Computed values

1. AgTaO3 (space group R3c): revTPSS conventional cell volume (hexagonal axes) 364.2 Å³, number of formula units Z 6, volume per atom 12.14 Å³
2. La2CoAlO6 (space group R-3): r²SCAN+rVV10 conventional cell volume (hexagonal axes, 30 atoms) 324.4 Å³, volume per atom 10.81 Å³
3. Ir2AgCuAl6 (space group P3m1): r2SCAN conventional cell volume (Z = 1) 157.7 Å³
4. Mg2FeCo3 (space group R-3m): r2SCAN conventional cell volume (hexagonal axes, Z = 3) 244.1 Å³
5. KCaF3 (space group Pm-3m): r2SCAN conventional cell volume 86.70 Å³, number of atoms in the cell 5
6. ordered InP0.6Sb0.4 (space group Imm2): r2SCAN conventional cell volume 583.9 Å³, number of atoms in the cell 20
7. Cu3PSe4 (space group I-42m): r2SCAN conventional cell volume 327.0 Å³, number of formula units Z 2, volume per atom 20.44 Å³
8. Cu2CdSnSe4 (space group Pmm2): r2SCAN conventional cell volume 197.8 Å³, number of formula units Z 1
9. In2RuMoSe6 (space group R-3m): r²SCAN+rVV10 conventional cell volume (hexagonal axes) 694.8 Å³, number of formula units Z 3
10. MoSi2-type ReSi2: r2SCAN conventional cell volume (6 atoms) 78.24 Å³
11. Cd5ZnS5Se (space group P3m1): PBEsol conventional cell volume (Z = 1) 292.9 Å³
12. FeCo2Pt4Ni (space group P2/m): PET-OMat-S (machine-learned potential) conventional cell volume 106.1 Å³, number of formula units Z 1
13. Ca2Ta2O7 (space group P21): r2SCAN conventional cell volume 561.9 Å³, number of atoms in the cell 44
14. Ge2ZrNbO6 (space group Pmm2): PBEsol conventional cell volume (Z = 1) 134.3 Å³, volume per atom 13.43 Å³
15. Tm4RhAg (space group F-43m): r2SCAN conventional cell volume (96 atoms) 2295 Å³
16. TiRhAgSn (space group F-43m): HSE06 conventional cell volume (16 atoms) 266.0 Å³, volume per atom 16.62 Å³